{"compound": "YPSe2S2", "space_group": "P-1", "method": "r2SCAN+rVV10", "distance between the nearest phosphorus and sulfur atoms [Å]": 2.06, "distance between the nearest phosphorus and selenium atoms [Å]": 2.15, "distance between the nearest yttrium and sulfur atoms [Å]": 2.80}
{"compound": "tetragonal Ca5 Ge1 Zn4", "space_group": "No. 123", "method": "r²SCAN", "distance between the nearest calcium and germanium atoms [Å]": 3.13, "distance between the nearest calcium and zinc atoms [Å]": 3.14}
{"compound": "orthorhombic Ba1 Ge2 Pd1", "space_group": "No. 59", "method": "r²SCAN", "distance between the nearest palladium and germanium atoms [Å]": 2.58, "distance between the nearest barium and germanium atoms [Å]": 3.34}
{"compound": "tetragonal Bi2 Pd4 Sr1", "space_group": "No. 136", "method": "r²SCAN", "distance between the nearest palladium and bismuth atoms [Å]": 2.76, "distance between the nearest strontium and bismuth atoms [Å]": 3.32}
{"compound": "tetragonal Ga2 Pd1 V1", "space_group": "No. 123", "method": "r²SCAN", "distance between the nearest palladium and gallium atoms [Å]": 2.68, "distance between the nearest vanadium and gallium atoms [Å]": 2.74}
{"compound": "orthorhombic Cu4 Mn1 Pt5", "space_group": "No. 51", "method": "r²SCAN", "distance between the nearest platinum and copper atoms [Å]": 2.59, "distance between the nearest manganese and platinum atoms [Å]": 2.66}
{"compound": "cubic Co1 Fe4 O8 Zn1", "space_group": "No. 216", "method": "r2SCAN+U", "distance between the nearest cobalt and oxygen atoms [Å]": 1.97, "distance between the nearest zinc and oxygen atoms [Å]": 1.97, "distance between the nearest iron and oxygen atoms [Å]": 2.03}
{"compound": "cubic Ru4 Sn4 Sr3", "space_group": "No. 217", "method": "r²SCAN", "distance between the nearest ruthenium and tin atoms [Å]": 2.61, "distance between the nearest strontium and tin atoms [Å]": 3.34}
{"compound": "hexagonal Ag6 Al4 Ca1", "space_group": "No. 187", "method": "r²SCAN", "distance between the nearest silver and aluminum atoms [Å]": 2.59, "distance between the nearest calcium and silver atoms [Å]": 3.37}
{"compound": "ScPtGe", "space_group": "P-62m", "method": "r²SCAN", "distance between the nearest platinum and germanium atoms [Å]": 2.60, "distance between the nearest scandium and platinum atoms [Å]": 2.78}
{"compound": "orthorhombic Ca2 Cu3 Ga4", "space_group": "No. 69", "method": "r²SCAN", "distance between the nearest copper and gallium atoms [Å]": 2.48, "distance between the nearest calcium and gallium atoms [Å]": 3.08}
{"compound": "C16H8Br6IS12", "space_group": "P-1", "method": "r2SCAN+rVV10", "distance between the nearest carbon and hydrogen atoms [Å]": 1.09, "dNN(C–C) [Å]": 1.35, "distance between the nearest carbon and sulfur atoms [Å]": 1.73, "distance between the nearest carbon and bromine atoms [Å]": 1.86, "distance between the nearest iodine and bromine atoms [Å]": 2.72}
{"compound": "triclinic Ba1 Ga2 O14 P4", "space_group": "No. 2", "method": "r²SCAN", "distance between the nearest phosphorus and oxygen atoms [Å]": 1.49, "distance between the nearest gallium and oxygen atoms [Å]": 1.93, "distance between the nearest barium and oxygen atoms [Å]": 2.75}
{"compound": "chalconatronite (Na₂Cu(CO₃)₂·3H₂O)", "method": "r2SCAN+U+rVV10", "distance between the nearest hydrogen and oxygen atoms [Å]": 0.97, "distance between the nearest carbon and oxygen atoms [Å]": 1.25, "distance between the nearest copper and oxygen atoms [Å]": 1.95, "distance between the nearest sodium and oxygen atoms [Å]": 2.32}
{"compound": "RbTl2NbO4", "space_group": "Pmn21", "method": "r2SCAN+rVV10", "distance between the nearest niobium and oxygen atoms [Å]": 1.84, "distance between the nearest thallium and oxygen atoms [Å]": 2.40, "distance between the nearest rubidium and oxygen atoms [Å]": 2.75}
{"compound": "monoclinic C₁₀H₁₈OS₄", "space_group": "No. 4", "method": "r2SCAN+rVV10", "distance between the nearest carbon and hydrogen atoms [Å]": 1.09, "distance between the nearest carbon and oxygen atoms [Å]": 1.21, "distance between the nearest carbon and sulfur atoms [Å]": 1.80}
{"compound": "rhombohedral Mn1 Pa1 Ra3 S6", "space_group": "No. 167", "method": "r2SCAN+rVV10", "distance between the nearest manganese and sulfur atoms [Å]": 2.61, "distance between the nearest protactinium and sulfur atoms [Å]": 2.75, "distance between the nearest radium and sulfur atoms [Å]": 3.24}
{"compound": "Y4CuAl", "space_group": "C2/c", "method": "r²SCAN", "distance between the nearest yttrium and copper atoms [Å]": 2.80, "distance between the nearest yttrium and aluminum atoms [Å]": 3.10}
{"compound": "tetragonal Cu1 Nb3", "space_group": "No. 129", "method": "r²SCAN", "dNN(Cu–Cu) [Å]": 2.62, "distance between the nearest niobium and copper atoms [Å]": 2.67, "dNN(Nb–Nb) [Å]": 2.81}
{"compound": "orthorhombic Br6 Cs2 K1 Ti1", "space_group": "No. 71", "method": "r2SCAN+U+rVV10", "distance between the nearest titanium and bromine atoms [Å]": 2.58, "distance between the nearest potassium and bromine atoms [Å]": 3.05, "distance between the nearest cesium and bromine atoms [Å]": 3.97}
{"compound": "tetragonal Ag3 Mg2 Y1", "space_group": "No. 123", "method": "r²SCAN", "distance between the nearest magnesium and silver atoms [Å]": 2.87, "distance between the nearest yttrium and silver atoms [Å]": 3.14}
{"compound": "orthorhombic C1 Mn2", "space_group": "No. 60", "method": "r²SCAN", "distance between the nearest manganese and carbon atoms [Å]": 1.98}
{"compound": "TiTaMoO6", "space_group": "P-31c", "method": "r2SCAN+U", "distance between the nearest titanium and oxygen atoms [Å]": 1.96, "distance between the nearest tantalum and oxygen atoms [Å]": 1.98, "distance between the nearest molybdenum and oxygen atoms [Å]": 2.16}
{"compound": "trigonal Ag1 Co1 F6 In1", "space_group": "No. 163", "method": "r2SCAN+U", "distance between the nearest cobalt and fluorine atoms [Å]": 2.05, "distance between the nearest indium and fluorine atoms [Å]": 2.09, "distance between the nearest silver and fluorine atoms [Å]": 2.46}
{"compound": "Lu2SnAt2", "space_group": "R-3m", "method": "r2SCAN+rVV10", "distance between the nearest lutetium and tin atoms [Å]": 2.97, "distance between the nearest lutetium and astatine atoms [Å]": 3.21}
{"compound": "tetragonal Br3 Cs7 O2", "space_group": "No. 139", "method": "r2SCAN+rVV10", "distance between the nearest cesium and oxygen atoms [Å]": 2.69, "distance between the nearest cesium and bromine atoms [Å]": 3.74}
{"compound": "DyMgAg", "space_group": "P-62m", "method": "r²SCAN", "distance between the nearest magnesium and silver atoms [Å]": 2.79, "distance between the nearest dysprosium and silver atoms [Å]": 3.10}
{"compound": "Ni7Ir", "space_group": "Fm-3m", "method": "r²SCAN", "distance between the nearest nickel and iridium atoms [Å]": 2.51, "dNN(Ni–Ni) [Å]": 2.51}
{"compound": "triclinic B2 In1 Mn1 O6", "space_group": "No. 2", "method": "r2SCAN+U", "distance between the nearest boron and oxygen atoms [Å]": 1.36, "distance between the nearest manganese and oxygen atoms [Å]": 1.95, "distance between the nearest indium and oxygen atoms [Å]": 2.12}
{"compound": "monoclinic K4 O12 Pu1 U3", "space_group": "No. 12", "method": "r2SCAN+U", "distance between the nearest uranium and oxygen atoms [Å]": 2.05, "distance between the nearest plutonium and oxygen atoms [Å]": 2.21, "distance between the nearest potassium and oxygen atoms [Å]": 3.00}
{"compound": "AgTeO4", "space_group": "P21/c", "method": "r²SCAN", "distance between the nearest tellurium and oxygen atoms [Å]": 1.90, "distance between the nearest silver and oxygen atoms [Å]": 2.12}
{"compound": "monoclinic Ag3 F7 Ge1", "space_group": "No. 8", "method": "r²SCAN", "distance between the nearest germanium and fluorine atoms [Å]": 1.78, "distance between the nearest silver and fluorine atoms [Å]": 2.19}